DFT results

monocarbonate AFm (Ca₄Al₂(CO₃)(OH)₁₂·5H₂O) by r²SCAN and r²SCAN+rVV10 -> highest linear electro-optical (Pockels) coefficient 0.66 pm/V, largest EO figure of merit n³r 2.64 pm/V, largest n³r divided by the dielectric constant along the field 0.40 pm/V
NiCN₂ (No. 194), (10-10) surface, outermost layer CN₂, subsurface 2 Ni, from the bulk band edges by HSE06 -> surface electron affinity (EA) 3.28 eV
Y₅Sc₄Ga₄ (No. 87) by r2SCAN -> number of 4p electrons per gallium atom in filled states 2.8, centroid of the occupied Ga 4p PDOS (EF = 0) -1.70 eV
TlEu(SO₄)₂ (No. 13) by HSE06 -> computed Eg 2.69 eV
maricite-type AgMnVO₄ by r²SCAN+U (remark: without LO-TO splitting) -> highest optical phonon frequency at Γ 866 cm^-1
HgAl₂SnP₄ (No. 82), temperature: 300, grain: 50, mass of: Al, mass: 69.7 by Boltzmann equation in the hybrid HSE06, with Al's mass set to 69.7 -> average lattice thermal conductivity at 300 K from the Boltzmann transport equation (HSE06, mass of one element changed) 12.31 W/m·K, phonon thermal conductivity κph in the best heat-conducting direction at 300 K from HSE06 Boltzmann transport, with the mass of one atomic species altered 12.84 W/m·K, HSE06 Boltzmann-transport lattice thermal conductivity κl along the poorest-conducting direction at 300 K after mass substitution on one element 11.24 W/m·K, κL,max/κL,min at 300 K (HSE06 phonon BTE, mass of one element altered) 1.14, HSE06-BTE mean phonon thermal conductivity κph at 300 K with no isotope disorder and the mass of one element substituted 12.77 W/m·K, HSE06-BTE average phonon linewidth normalized by frequency at 300 K with mass substitution on one element 0.46 %
Fr₂RaNb₂O₇ (No. 12) by r²SCAN shifted to the HSE06 gap -> static refractive index n(0) 2.05, optical dielectric constant 4.21, n(589 nm) 2.10, birefringence in the long-wavelength limit 0.116, refractive-index anisotropy at 589 nm 0.127, Abbe value 29
Ta(110) on LaAlO3(10−14) (rhombohedral perovskite structure) by r²SCAN+rVV10 with HSE06 band edges -> Schottky barrier to the conduction band 1.04 eV